Computed values

1. Bi₂CrS₄ (P6₃/mmc, no. 194): r2SCAN+rVV10 (remark: the magnetic order is undecided) magnetic moment per atom 0.00 Bohr magnetons per atom
2. Ta₄AlC₃ MAX phase, 2p core orbital of aluminum, reference: aluminium, in space group 225: DFT (r2SCAN) core-level binding energy referenced to the Fermi level 72.74 eV, shift in binding energy 0.04 eV, core-level shift in the initial-state approximation -0.18 eV, final-state relaxation component of ΔBE 0.22 eV
3. MgTe₂(100)/tetragonal HfO₂(001) junction: r2SCAN+rVV10 work per unit area to separate the interface into two free surfaces 0.67 J/m^2, minimum distance across the interface d_min 2.05 Å, dipole-induced potential shift at the interface 0.23 eV
4. In2AlSb3 (I-4m2): hybrid DFT (HSE06) theoretical minimum direct energy gap 0.93 eV, theoretical band gap with SOC 0.69 eV